Computed values

Compound; Symmetry; Theory; Remark; net magnetisation [μB per formula unit]
Bi1 Sb2 Sn1; R3m; r2SCAN+rVV10; -; 0.00
P4 S2 Se2; Cmc21; r2SCAN+D4; -; 0.00
Mg2InAlTe4; I-42m; r2SCAN+rVV10; -; 0.00
Cl3 In1 Mg1; P63/mmc; r2SCAN+rVV10; -; 0.00
Ca4ScGa3O10; P21/c; HSE06; -; 0.00
Sr3Pd3In; Cmcm; r²SCAN; -; 0.00
Cd8 S1 Te7; F-43m; r2SCAN+rVV10; -; 0.00
Li2 Mn3 Ni1 O8; R-3m; r2SCAN+U; -; 7.0
CaIrO3-type Fe2O3; -; r2SCAN+U; -; 0.00
Pb2FeTaO6; Pmm2; optB86b-vdW+U; not the ground state; 5.0
Co3 Mn8 Ni2 Pd3; Pm-3m; r²SCAN; -; 37.29
Ir1 Te6 V2; C2/m; PBEsol; other calculations of this phase find no net moment; 2.95
Ag1 O1 Te1 Y1; P4/nmm; r²SCAN; -; 0.00
Ni1 Sc3 Te2 Y3; P-62m; r²SCAN; -; 1.24
CrO2; Pa-3; r²SCAN; -; 2.00
Ca2 Sb1 Te4 Tl1; Cmmm; LDA; -; 0.00
Cu2 O4 Ti1; Fd-3m; r²SCAN; another spin order may be lower; 2.00
Cu15 F1 Hg1 La16 O15 S16; I-4; HSE06; -; 0.00
AgVO2(OH)2; C2/c; r2SCAN+rVV10; -; 0.00
Ag1 O8 Tm1 W2; P2/c; r²SCAN; 4f moments left out; 0.00
tetradymite-type Bi2Te2Se; R-3m; r2SCAN+rVV10; -; 0.00
MgBe7Ge8N16; P1; r2SCANh; -; 0.00
LiCuAl2S4; Cmc21; r²SCAN; -; 0.00
Mn1 Na1 Nd1 O6 W1; P21; r²SCAN; 4f moments left out; 0.00